First-principles data

[vdW-DF-cx] alpha-aluminum(III) oxide in No. 167: volume of the unit cell (hexagonal axes) = 258.6 Å³, number of formula units Z = 6